Calculated properties

[PET-OMAD-S (machine-learned potential)] Zr2S (space group P63/mmc): lowest optical phonon at the zone centre (negative if imaginary) = 66.88 cm⁻¹, mean linear thermal expansion coefficient at 300 K = 6.923 10⁻⁶/K, thermal expansion coefficient across the c axis at 300 K = 7.741 10⁻⁶/K, thermal expansion coefficient along the c axis at 300 K = 5.288 10⁻⁶/K, mean Grüneisen parameter at 300 K = 1.168, heat capacity at constant pressure at 300 K = 69.33 J/(mol K)
[PET-OMAD-S (machine-learned potential)] InAl4Sb5 (space group I-4): lowest optical phonon at the zone centre (negative if imaginary) = 61.84 cm⁻¹, mean linear thermal expansion coefficient at 300 K = 7.317 10⁻⁶/K, mean Grüneisen parameter at 300 K = 0.844, heat capacity at constant pressure at 300 K = 232.0 J/(mol K), entropy at 298.15 K = 352.8 J/(mol K)
[r²SCAN] SrTl₂P₂ (space group P6₃/mmc): lowest optical phonon at the zone centre (negative if imaginary) = 23.89 cm⁻¹, mean linear thermal expansion coefficient at 300 K = 13.11 10⁻⁶/K, thermal expansion coefficient across the c axis at 300 K = 13.12 10⁻⁶/K, thermal expansion coefficient along the c axis at 300 K = 13.07 10⁻⁶/K, mean Grüneisen parameter at 300 K = 1.295, heat capacity at constant pressure at 300 K = 120.35 J/(mol K)
[r²SCAN] HfSnO₄ (space group P2/c): lowest optical phonon at the zone centre (negative if imaginary) = 111.3 cm⁻¹, mean linear thermal expansion coefficient at 300 K = 1.946 10⁻⁶/K, mean Grüneisen parameter at 300 K = 0.463, heat capacity at constant pressure at 300 K = 112.80 J/(mol K), entropy at 298.15 K = 114.48 J/(mol K)
[PET-OMAD-S (machine-learned potential)] TaMo (space group Cmmm): lowest optical phonon at the zone centre (negative if imaginary) = 158.8 cm⁻¹, mean linear thermal expansion coefficient at 300 K = 6.189 10⁻⁶/K, mean Grüneisen parameter at 300 K = 1.688, heat capacity at constant pressure at 300 K = 47.76 J/(mol K), entropy at 298.15 K = 66.68 J/(mol K)
[r²SCAN] SnGeSi₂O₈ (space group Cmmm): lowest optical phonon at the zone centre (negative if imaginary) = 170.7 cm⁻¹, mean linear thermal expansion coefficient at 300 K = 4.366 10⁻⁶/K, mean Grüneisen parameter at 300 K = 1.200, heat capacity at constant pressure at 300 K = 193.3 J/(mol K), entropy at 298.15 K = 141.8 J/(mol K)
[PET-OMAD-S (machine-learned potential)] HfTe4 (space group P4/mcc): lowest optical phonon at the zone centre (negative if imaginary) = 60.84 cm⁻¹, mean linear thermal expansion coefficient at 300 K = 8.390 10⁻⁶/K, mean Grüneisen parameter at 300 K = 0.638, heat capacity at constant pressure at 300 K = 122.30 J/(mol K), entropy at 298.15 K = 218.10 J/(mol K)
[GGA-PBEsol] InGaO₃ II: lowest optical phonon at the zone centre (negative if imaginary) = 82.21 cm⁻¹, mean linear thermal expansion coefficient at 300 K = 5.813 10⁻⁶/K, thermal expansion coefficient across the c axis at 300 K = 7.475 10⁻⁶/K, thermal expansion coefficient along the c axis at 300 K = 2.490 10⁻⁶/K, mean Grüneisen parameter at 300 K = 1.161, heat capacity at constant pressure at 300 K = 97.80 J/(mol K)